First-principles data

Crystal  Space group  Theory  D(E) averaged from about 0.2 eV below to about 0.2 eV above EF [states/eV per atom]  Average vF [10⁵ m/s]
cubic RhSn2  Fm-3m  PBEsol+SOC  0.390  7.760